Simulation summary

| crystal | symmetry | case | method | result |
|---|---|---|---|---|
| PSe | P21/c | - | r2SCAN+rVV10 and r2SCAN | strongest infrared line 322 cm-1; strongest infrared line's intensity 56.7 km/mol; total infrared intensity 178 km/mol; highest polar longitudinal frequency 446 cm-1 |
| rock salt sodium fluoride | - | conduction-band electrons | HSE06 + spin-orbit coupling | Seebeck coefficient at 600 K (doping 1e+18 per cm³) -510 μV/K; Seebeck coefficient at 600 K (doping 1e+19 per cm³) -314 μV/K; Seebeck coefficient at 600 K (doping 1e+20 per cm³) -136 μV/K |
| bismuth selenoiodide (BiSeI) | Pnma, No. 62 | at 600 K | r2SCAN+rVV10 | lattice thermal conductivity 0.50 W/(m K); isotopically pure lattice thermal conductivity 0.50 W/(m K); lattice thermal conductivity in 100 nm grains 0.45 W/(m K); lattice thermal diffusivity 0.40 mm²/s; isochoric heat capacity 1.25 MJ/(m³ K); heat capacity weighted anharmonic linewidth percent of frequency 5.8 |
| BeCdSeTe | Pmm2, No. 25 | +1.5% uniaxial strain along [001] | DFT (r2SCAN) | longest distance from Te to its first shell of neighbours 2.469 Å; mean transverse strain -0.556 % |
| Sr3Bi4 (113) | Cmcm, No. 63 | - | DFT (r2SCAN) | surface energy 0.41 J/m2 |
| Mg8RhTi31N40 | P4/m, No. 83 | - | DFT (r2SCAN) | density 5.11 g/cm³; energy above competing phases 24 meV/atom; cohesive energy 6.19 eV/atom; states at Fermi level 0.30 per eV per atom |
| Ba3CaIrO6 | R-3c | - | r2SCAN shifted to the HSE06 gap | calculated onset above band gap 0.12 eV; onset of direct absorption at 10 per μm 1.59 eV; direct absorption at 589 nm 0.17 per μm; efficiency of an ideal solar cell 0.5 μm thick by direct absorption 16.7 % |
| AuSbTeO6 | P-31c, No. 163 | - | DFT (r2SCAN) | states at the Fermi level per eV per atom of its element (Au 5d) 0.71; states at the Fermi level per eV per atom of its element (Sb 5s) 0.006; states at the Fermi level per eV per atom of its element (Sb 5p) 0.001; states at the Fermi level per eV per atom of its element (Te 5s) 0.007; states at the Fermi level per eV per atom of its element (Te 5p) 0.002; states at the Fermi level per eV per atom of its element (O 2p) 0.046 |
| RbPtO6Cl | P312, No. 149 | - | r2SCAN+D3(BJ)-ATM | lowest optical phonon at the zone centre (negative if imaginary) 69.29 cm⁻¹; mean electronic relative permittivity 4.240; long-wavelength refractive index (mean over directions) 2.059; birefringence (extraordinary less ordinary index) -0.665 |
| HfNiZn2 | Cmcm, No. 63 | - | DFT (r2SCAN) | elastic constant (C44) 69.0 GPa; elastic constant (C55) 106 GPa; elastic constant (C66) 39.6 GPa |
| La2Cl5 | P2_1/m, No. 11 | at 600 K | r2SCAN+rVV10 | median speed (heat carriers along the worst direction) 1.2 km/s; median lifetime (heat carriers along the worst direction) 7.8 ps |
| Dy2OsB6 | Pbam, No. 55 | - | DFT (r2SCAN) | resistivity times mean free path along worst axis 124 ×10⁻¹⁶ Ω m² |
| Mo6PtGe | Pm-3 | - | DFT (r2SCAN) | colour CIELAB (L*) 85; colour CIELAB (a*) -1; colour CIELAB (b*) 3; colour CIELAB (C*) 3 |
| CaScO(AsO4) | C2/c | electrons | r2SCAN + spin-orbit coupling | Seebeck coefficient at 900 K (doping 1e+18 per cm³) -554 μV/K; Seebeck coefficient at 900 K (doping 1e+19 per cm³) -358 μV/K; Seebeck coefficient at 900 K (doping 1e+20 per cm³) -173 μV/K |
| Ho2ZnSb4 | P-4m2 | - | r2SCAN with the coupling to phonons | Sommerfeld coefficient γ in r2SCAN 8.35 mJ/(mol K²) |
| SnTa2O6 | C2/c, No. 15 | - | r2SCAN with the gap of HSE06, with independent particles | highest principal refractive index at 532 nm 2.56 |